First-principles data

Calculations on Ag<sub>2</sub>NiMnO<sub>4</sub> in No. 13 with a learned potential, harmonic, on a structure that the potential relaxed and DFT didn't yield an upper-to-lower edge frequency ratio of the lowest phonon band gap (machine-learning potential, 1 if no gap) of 1, a zero-point energy from a machine-learned potential of 63.1 meV atom⁻¹ and a vibrational entropy at 298 K from a machine-learning potential of 168.0 J/(mol K).
Calculations on ZrTa<sub>2</sub>S<sub>6</sub> in No. 162 with a learned potential, harmonic, on a structure that the potential relaxed and DFT didn't yield an upper-to-lower edge frequency ratio of the lowest phonon band gap (machine-learning potential, 1 if no gap) of 1.18, a zero-point energy from a machine-learned potential of 41.8 meV atom⁻¹ and a vibrational entropy at 298 K from a machine-learning potential of 262.8 J/(mol K).